Calculated properties

| crystal | symmetry | theory | hole effective mass along a [m_e] | hole effective mass along b [m_e] | c-axis hole mass m_h,c [m_e] |
|---|---|---|---|---|---|
| MgGe₂Te₃ | #71 | r2SCAN+rVV10 | 0.090 | 0.095 | 0.24 |